## UPt3 (hexagonal, normal state)
Measured results
Sommerfeld coefficient: 400 mJ/(mol K²)